First-principles data

compound  space group  theory  result
AlWTi$_2$  P4/mmm, No. 123  DFT (r2SCAN)  ρλ along the worst axis 17.8 ×10⁻¹⁶ Ω m²
Al$_4$Au$_2$Ca  Pnma, No. 62  DFT (r2SCAN)  ρλ along the worst axis 62.2 ×10⁻¹⁶ Ω m²
GaCuMn  P6$_3$/mmc, No. 194  DFT (r2SCAN)  ρλ along the worst axis 22.6 ×10⁻¹⁶ Ω m²
MgLa$_4$Ge$_2$  Cc, No. 9  DFT (r2SCAN)  ρλ along the worst axis 76.6 ×10⁻¹⁶ Ω m²
Ru$_3$NiSb$_8$  P2/m, No. 10  DFT (r2SCAN)  ρλ along the worst axis 90.6 ×10⁻¹⁶ Ω m²; degree of transport spin polarisation 38 %
Ga$_3$Rh$_2$Co  P4/mmm, No. 123  DFT (r2SCAN)  ρλ along the worst axis 19.7 ×10⁻¹⁶ Ω m²
GaAgCu$_2$Sc$_4$  R$\bar{3}$m, No. 166  DFT (r2SCAN)  ρλ along the worst axis 12.9 ×10⁻¹⁶ Ω m²
CuNi$_3$Co$_2$  P4/mmm, No. 123  DFT (r2SCAN)  ρλ along the worst axis 8.78 ×10⁻¹⁶ Ω m²; degree of transport spin polarisation 50 %
InPd$_5$Te  P4/mmm, No. 123  DFT (r2SCAN)  ρλ along the worst axis 19.8 ×10⁻¹⁶ Ω m²
CuY$_4$S$_2$  Cmcm, No. 63  DFT (r2SCAN)  ρλ along the worst axis 52.1 ×10⁻¹⁶ Ω m²
Ga$_5$W$_2$  P4/mbm, No. 127  DFT (r2SCAN)  ρλ along the worst axis 21.2 ×10⁻¹⁶ Ω m²
Zn$_8$Cu$_4$Hf  I4/mmm, No. 139  DFT (r2SCAN)  ρλ along the worst axis 15.0 ×10⁻¹⁶ Ω m²
LaY2ScS4  P2/m  DFT (r2SCAN)  ρλ along the worst axis 12.3 ×10⁻¹⁶ Ω m²
Zn$_3$AgPt$_{12}$  P4/mmm, No. 123  DFT (r2SCAN)  ρλ along the worst axis 9.67 ×10⁻¹⁶ Ω m²
Pd$_3$Mg$_4$  R$\bar{3}$, No. 148  DFT (r2SCAN)  ρλ along the worst axis 12.3 ×10⁻¹⁶ Ω m²
Bi$_2$Pd$_7$SrP$_2$  C2/m, No. 12  DFT (r2SCAN)  ρλ along the worst axis 34.6 ×10⁻¹⁶ Ω m²
Bi$_2$Ga$_2$Zr$_5$  Cmce, No. 64  DFT (r2SCAN)  ρλ along the worst axis 33.9 ×10⁻¹⁶ Ω m²
CuBaF$_6$  R$\bar{3}$m, No. 166  DFT (r2SCAN)  ρλ along the worst axis 741 ×10⁻¹⁶ Ω m²; degree of transport spin polarisation 100 %
Zr$_3$Li$_5$S$_8$  R$\bar{3}$m, No. 166  DFT (r2SCAN)  ρλ along the worst axis 56.4 ×10⁻¹⁶ Ω m²
CrB-type RuTh  -  DFT (r2SCAN)  ρλ along the worst axis 34.6 ×10⁻¹⁶ Ω m²
Al$_2$CuSe$_4$  P$\bar{4}$2m, No. 111  DFT (r2SCAN)  ρλ along the worst axis 63.9 ×10⁻¹⁶ Ω m²
Cu3OF5  P-1  DFT (r2SCAN)  ρλ along the worst axis 624 ×10⁻¹⁶ Ω m²; degree of transport spin polarisation -100 %
VGe2  I4/mcm  DFT (r2SCAN)  ρλ along the worst axis 18.3 ×10⁻¹⁶ Ω m²
PbZn$_5$Pr$_2$  Cmcm, No. 63  DFT (r2SCAN)  ρλ along the worst axis 60.6 ×10⁻¹⁶ Ω m²